At the r²SCAN+U level, triclinic Zn4Cr3Ti(P2O7)4 (P1, triclinic) (remark: the magnetic order is undecided) shows a total spin moment of 14.00 μB per formula unit.
According to LDA, monoclinic Co3CuTe4 (P2/m, monoclinic) has a total spin moment of 0.00 μB per formula unit.